DFT results

r2SCAN+rVV10 gives rhombohedral ordered ZnTe₀.₅Se₀.₅ (R3m) a V/N of 25.2 Å³/atom.
r2SCAN+rVV10 predicts that triclinic AgTaCl₇ (P1̄) has a V/N of 26.2 Å³/atom.
HSE06 gives monoclinic NaSmO₂ (C2/c) a V/N of 14.7 Å³/atom.
PBE+U predicts that triclinic Ca₂Co₃Fe₂O₁₀ (P1) has a V/N of 11.7 Å³/atom.